Computed values

ScHf<sub>3</sub>Mo<sub>8</sub> in R3m by DFT (r2SCAN) => Sc 3d partial density of states at the Fermi level per eV per Sc atom 0.44, Hf 5d partial density of states at the Fermi level per eV per Hf atom 0.48, Mo 4d partial density of states at the Fermi level per eV per Mo atom 0.46
LaCuNb2O7Br in P4/mmm by r2SCAN shifted to the HSE06 gap => calculated onset energy in excess of the band gap E<sub>g</sub> 0.06 eV, energy at which direct absorption first reaches 10 per micrometre 2.38 eV, α at 589 nm (direct transitions only) 6.2 per μm, ideal PCE at 0.5 μm absorber thickness (direct transitions only) 24.2 %
ScAgZn<sub>4</sub> in F-43m by DFT (r2SCAN) => Zn–Zn nearest-neighbor distance 2.55 Å, shortest Ag–Zn bond length 3.00 Å, shortest Sc–Zn bond length 3.00 Å
TaV<sub>3</sub>S<sub>4</sub>Se<sub>4</sub> in P3m1 by rVV10 => K<sub>0</sub> 47 GPa
La<sub>2</sub>PTe in R-3m by r2SCAN+rVV10 => volume-normalised absorption cross-section of a small spherical particle in water over 400–700 nm 7.5 μm²/μm³, volume-normalised absorption cross-section of a small spherical particle in water over 700–1350 nm 17 μm²/μm³
Sr<sub>2</sub>Au<sub>6</sub>ZnSi in R-3m by DFT (r2SCAN) => unsigned quadrupole coupling constant (QCC) of Zn 17.4 MHz, frequency of the uppermost Zn NQR line 5.21 MHz, principal component of the electric field gradient at the silicon site 2.18 ×10²¹ V/m², asymmetry parameter of the electric field gradient at Si 0.01
La<sub>2</sub>Pd<sub>2</sub>Zn<sub>15</sub> in R-3m by DFT (r2SCAN) => CIE L* 84, redness (a*) -2, b* 3, C*<sub>ab</sub> 4
LiMgAlF<sub>6</sub> in P321, 600 K by DFT (r2SCAN) => phonon frequency below which 50% of the heat is carried for a grain size of 100 nm 85 cm^-1, phonon frequency below which 90% of the heat is carried for a grain size of 100 nm 236 cm^-1
RbNa<sub>2</sub>BN<sub>2</sub> in I4/mmm by WC => atomic volume 15.7 A^3/atom
Fe2Si in P-62m, Cu substituting for Fe (13-fold site), 1 in 18 by r2SCAN+rVV10 (remark: doubtful: it includes the strain energy of another functional's geometry) => substitutional energy 0.70 eV
ZrTiTa<sub>2</sub>Nb<sub>4</sub>Ge<sub>4</sub> in Pmm2 by SOGGA => near-Fermi-level density of states (DOS, window half-width ≈ 0.4 eV) 0.511 states/eV per atom
TiPd<sub>2</sub> in I4/mmm by DFT (PBEsol) => near-Fermi-level density of states (DOS, window half-width ≈ 0.2 eV) 0.707 states/eV per atom, mean Fermi velocity ⟨v<sub>F</sub>⟩ 3.169 10⁵ m/s